Simulation summary

| Compound | Symmetry | Functional | Calculated offset of the absorption onset above the band gap [eV] | Energy at which direct absorption first reaches 10 per micrometre [eV] | Coefficient of direct absorption for 589 nm light [per μm] | Photovoltaic efficiency limit of a 0.5 μm film from direct optical transitions [%] |
|---|---|---|---|---|---|---|
| Cs3RbAu2P2 | No. 6 | r²SCAN+rVV10 shifted to the HSE06 gap | 0.25 | 2.14 | 8.6 | 25.0 |